DFT results

| crystal | space group | method | result |
|---|---|---|---|
| Sr3Fe2MoO9 | P-3m1 | r²SCAN+U | elastic stiffness C11 280 GPa; elastic stiffness C12 104 GPa; elastic stiffness C13 96.3 GPa; elastic stiffness C33 291 GPa; elastic stiffness C44 81.9 GPa; elastic stiffness C14 9.6 GPa |
| Sc-Zr-Mo compound ScZr<sub>3</sub>Mo<sub>8</sub> | R3m, No. 160 | r2SCAN | elastic stiffness C11 277 GPa; elastic stiffness C12 149 GPa; elastic stiffness C13 145 GPa; elastic stiffness C33 280 GPa; elastic stiffness C44 58.7 GPa; elastic stiffness C14 -6.3 GPa |
| lanthanum rhodium silicide (La<sub>2</sub>RhSi) | P2<sub>1</sub>/m, No. 11 | r2SCAN | elastic stiffness C44 12.6 GPa; elastic stiffness C55 26.0 GPa; elastic stiffness C66 15.1 GPa; elastic stiffness C15 -7.8 GPa; elastic stiffness C25 -12.6 GPa; elastic stiffness C35 -2.4 GPa |
| BaAl2SiS6 | P1 | r2SCAN | elastic stiffness C24 2.1 GPa; elastic stiffness C25 2.3 GPa; elastic stiffness C26 -8.2 GPa; elastic stiffness C34 -2.5 GPa; elastic stiffness C35 6.4 GPa; elastic stiffness C36 2.2 GPa |
| Ba2NiCuP2 | P-6m2 | r2SCAN | elastic stiffness C11 122 GPa; elastic stiffness C12 48.5 GPa; elastic stiffness C13 38.7 GPa; elastic stiffness C33 125 GPa; elastic stiffness C44 36.9 GPa |
| BaAl4S7 | Pmn21 | r2SCAN | elastic stiffness C11 58.9 GPa; elastic stiffness C12 22.0 GPa; elastic stiffness C13 17.3 GPa; elastic stiffness C22 72.8 GPa; elastic stiffness C23 15.1 GPa; elastic stiffness C33 77.7 GPa |
| Pt3Ge4 | C2/m | r2SCAN | elastic stiffness C46 -19.4 GPa |
| yttrium nickel gallium silicide (YNi<sub>2</sub>GaSi) | P4/nmm, No. 129 | r2SCAN | elastic stiffness C11 213 GPa; elastic stiffness C12 78.3 GPa; elastic stiffness C13 117 GPa; elastic stiffness C33 188 GPa; elastic stiffness C44 72.7 GPa; elastic stiffness C66 47.9 GPa |
| LaY5Al4 | P4/mmm | r2SCAN | elastic stiffness C11 79.1 GPa; elastic stiffness C12 34.7 GPa; elastic stiffness C13 41.5 GPa; elastic stiffness C33 65.1 GPa; elastic stiffness C44 51.7 GPa; elastic stiffness C66 53.6 GPa |
| Fe<sub>5</sub>W(PO<sub>4</sub>)<sub>6</sub> | P1, No. 1 | r²SCAN+U | elastic stiffness C24 -10.7 GPa; elastic stiffness C25 -0.7 GPa; elastic stiffness C26 -25.2 GPa; elastic stiffness C34 -16.7 GPa; elastic stiffness C35 -20.0 GPa; elastic stiffness C36 -6.8 GPa |
| Y-Sc-Pt compound YScPt<sub>2</sub> | P2<sub>1</sub>/m, No. 11 | r2SCAN | elastic stiffness C11 191 GPa; elastic stiffness C12 93.8 GPa; elastic stiffness C13 89.0 GPa; elastic stiffness C22 184 GPa; elastic stiffness C23 107 GPa; elastic stiffness C33 124 GPa |
| samarium tin fluoride (SmSnF<sub>7</sub>) | P2<sub>1</sub>/c, No. 14 | r2SCAN | elastic stiffness C11 95.6 GPa; elastic stiffness C12 23.9 GPa; elastic stiffness C13 40.4 GPa; elastic stiffness C22 62.5 GPa; elastic stiffness C23 38.6 GPa; elastic stiffness C33 96.7 GPa |